formula & symmetry & system & functional & remark & result \\
\hline
TiN(001) on LaScO3(001) (orthorhombic perovskite structure) & - & - & r2SCAN+rVV10 & this method failed a lab check: a work of adhesion's change between two substrates & reversible work per unit area to separate the interface into two free surfaces 1.14 J m⁻²; adhesion work (no more than twice the surface energy of the metal) 1.14 J m⁻²; angle of contact 111 deg \\
cubic CuFe$_{4}$MnO$_{8}$ & F-43m & - & r2SCAN+U & - & Cu 3d PDOS per atom integrated over occupied states 9.3; Mn 3d PDOS per atom integrated over occupied states 5.2; Fe 3d PDOS per atom integrated over occupied states 5.7 \\
NiAl2ZrN4 & Pc & - & r2SCAN & the magnetic order is undecided & site magnetic moment (max.) 1.47 Bohr magnetons; J$_{s}$ 0.05 T; energy gain of the FM state over the most stable alternative spin configuration -144 meV per magnetic atom \\
orthorhombic GaMgNO & Pca2$_{1}$ & - & r2SCAN & - & electric field gradient V$_{zz}$ at Mg -0.82 ×10²¹ V/m²; EFG asymmetry parameter η at the Mg site 0.56; abs(C$_{Q}$) for Mg 3.95 MHz; Mg NQR frequency ν$_{NQR}$ (highest line) 1.12 MHz; electric field gradient V$_{zz}$ at Ga 8.12 ×10²¹ V/m²; EFG asymmetry parameter η at the Ga site 0.02 \\
delta-AuSn & - & (0001) biaxial strain, ε = +2.4% & PBEsol & - & lowest zone-centre optic mode frequency (negative when imaginary) 41.81 1/cm \\
rhombohedral Ca$_{2}$EuIrO$_{6}$ & R-3 & - & r2SCAN & - & DOS at the Fermi level (SOC included) 0.30 per eV per atom \\
tetragonal ordered Ba$_{0.75}$Ca$_{0.25}$Mg & P4/mmm & - & r2SCAN & - & elastic shear modulus 12.0 GPa; Young's modulus 29.5 GPa; Poisson coefficient 0.23; mass density 2.91 g/cm^3; hydrostatic bulk modulus 18.3 GPa; universal elastic anisotropy (A$_{U}$) 1.7 \\
monoclinic C$_{4}$CsKN$_{4}$Ni & C2/c & - & HSE06 & - & electronic part of the relative permittivity (ε$_{el}$) 2.47; refr. index 1.57; double refraction 0.176; reflectivity below the band gap 0.049; electronic polarizability volume 16.8 Å³ per formula unit \\
tetragonal FRhSe$_{3}$Sr$_{2}$ & P4/mmm & - & r2SCAN & - & formation energy per atom -1.8 eV/atom \\
rhombohedral KLi$_{6}$O$_{6}$Zr & R-3m & - & r2SCAN & - & CIELAB lightness L* 23; a* -10; colour coordinate b* -2; chroma C* 10 \\
tetragonal Fe$_{2}$MoTa$_{3}$ & P4/mmm & - & r2SCAN & - & absorptive part ε$_{2}$ of the interband dielectric function averaged from 800 to 2500 nm 44 \\
triclinic Ag$_{2}$CrF$_{8}$ & P-1 & - & r2SCAN & - & magnetic moment 0.0 μ_B/atom \\